First-principles data

SrEuAl$_{8}$ (Cmmm, No. 65) by PBE (remark: another spin order may be lower) -> M$_{tot}$ per f.u. 6.89 μ_B
MgZn2Se3 (Imm2) by r2SCAN -> M$_{tot}$ per f.u. 0.00 μ_B
Na$_{2}$SrPb (Pnma, No. 62) by r2SCAN -> M$_{tot}$ per f.u. 0.00 μ_B
Cs$_{2}$AgAuCl$_{6}$ (C2/m, No. 12) by r²SCAN+rVV10 -> M$_{tot}$ per f.u. 0.00 μ_B
GeSb2O5 (Cmc21) by r2SCAN -> M$_{tot}$ per f.u. 0.00 μ_B
Rh$_{2}$Ge$_{3}$Te$_{3}$ (P-1, No. 2) by r²SCAN+rVV10 -> M$_{tot}$ per f.u. 0.00 μ_B
SRO (SrRuO$_{3}$) (I4/mcm, No. 140) by PBE -> M$_{tot}$ per f.u. 1.82 μ_B
MgMo2B2 (P4/mbm) by PBEsol -> M$_{tot}$ per f.u. 0.00 μ_B